Calculated properties

Task: estimate the HSEsol result for cubic Mg26NaSe26I (space group F-43m).
Answer: total spin moment 0.00 μB/formula unit